TiAg2Al (Fm-3m) by DFT-LDA -> density of states within about 0.4 eV of the Fermi level 0.718 states/eV per atom